Calculated properties

At the DFT-PBEsol level, Al3 Hf5 N1 [No. 193] shows a bulk modulus K of 133 GPa.
At the DFT-PBEsol level, Nb2VMoC4 [R3m] shows a bulk modulus K of 327 GPa.